compound  space group  case  method  net magnetization [μB/atom]
Ca2V3O8  C2/m  +0.75% biaxial strain in the (001) plane  HISS  0.2